Computed values

* AlInB2N4 in Cm: r²SCAN volume of the unit cell (16 atoms) 161.2 Å³
* BaTi2O5 in C2/m: r²SCAN volume of the conventional unit cell (Z = 6) 612.1 Å³